| formula | space group | functional | mean-field transition temperature TMF [K] | θCW [K] | energy width of the spin-wave spectrum [meV] |
|---|---|---|---|---|---|
| monoclinic Mn2Ca2Si2C | C2/m | r2SCAN | 1680 | 591 | 603 |